Ba3(BO3)Br3 (P-1) / r²SCAN+rVV10 / elastic modulus c45 -0.5 GPa / elastic modulus c46 1.9 GPa / elastic modulus c56 -3.7 GPa
La2Ti3O9 (P-1) / DFT (r2SCAN) / elastic modulus c24 -11.0 GPa / elastic modulus c25 5.1 GPa / elastic modulus c26 -13.6 GPa / elastic modulus c34 -13.1 GPa / elastic modulus c35 -1.5 GPa / elastic modulus c36 -11.2 GPa
orthorhombic Cu2MgSe2 (Pnnm, no. 58) / DFT (r2SCAN) / elastic modulus c11 122 GPa / elastic modulus c12 48.1 GPa / elastic modulus c13 41.2 GPa / elastic modulus c22 150 GPa / elastic modulus c23 69.8 GPa / elastic modulus c33 115 GPa
CaSc4O6 (Cmcm) / DFT (r2SCAN) / elastic modulus c11 327 GPa / elastic modulus c12 109 GPa / elastic modulus c13 90.0 GPa / elastic modulus c22 288 GPa / elastic modulus c23 102 GPa / elastic modulus c33 252 GPa
triclinic CaCu(CO3)2 (P-1, no. 2) / DFT (r2SCAN) / elastic modulus c24 -11.4 GPa / elastic modulus c25 -16.2 GPa / elastic modulus c26 8.7 GPa / elastic modulus c34 -15.9 GPa / elastic modulus c35 -7.9 GPa / elastic modulus c36 3.3 GPa
trigonal AlGeO3 (P-31m, no. 162) / DFT (r2SCAN) / elastic modulus c11 336 GPa / elastic modulus c12 91.6 GPa / elastic modulus c13 70.2 GPa / elastic modulus c33 215 GPa / elastic modulus c44 47.2 GPa / elastic modulus c15 -20.1 GPa
Ca3AsP (P21/c) / r²SCAN+rVV10 / elastic modulus c46 3.8 GPa
cubic double perovskite Sr2CrTaO6 / r²SCAN+U / elastic modulus c11 361 GPa / elastic modulus c12 93.1 GPa / elastic modulus c44 104 GPa
triclinic monobasic calcium phosphate (CaH4P2O8) (P-1, no. 2) / DFT (r2SCAN) / elastic modulus c24 -2.3 GPa / elastic modulus c25 -9.6 GPa / elastic modulus c26 3.9 GPa / elastic modulus c34 -3.3 GPa / elastic modulus c35 -18.6 GPa / elastic modulus c36 -0.9 GPa
tetragonal CaTiIr2Si (I-4m2, no. 119) / DFT (r2SCAN) / elastic modulus c11 169 GPa / elastic modulus c12 127 GPa / elastic modulus c13 128 GPa / elastic modulus c33 228 GPa / elastic modulus c44 37.7 GPa / elastic modulus c66 65.3 GPa
tetragonal potassium antimony hexafluoride (P42/mcm, no. 132) / DFT (r2SCAN) / elastic modulus c11 31.6 GPa / elastic modulus c12 20.2 GPa / elastic modulus c13 16.3 GPa / elastic modulus c33 28.6 GPa / elastic modulus c44 0.1 GPa / elastic modulus c66 9.4 GPa
Ba3Pd3Ga (C2/m) / DFT (r2SCAN) / elastic modulus c11 36.9 GPa / elastic modulus c12 19.2 GPa / elastic modulus c13 20.6 GPa / elastic modulus c22 55.2 GPa / elastic modulus c23 29.7 GPa / elastic modulus c33 52.4 GPa